First-principles data

Task: estimate the linear response in r²SCAN result for ScTi4N5 (I4/mmm) (spin-orbit: if heavy).
Answer: electron-phonon coupling parameter λ_el-ph 0.77

Q: What does linear response in r²SCAN give for InSb2Te4 (R-3m)?
A: The electron-phonon coupling parameter λ_el-ph is 1.28.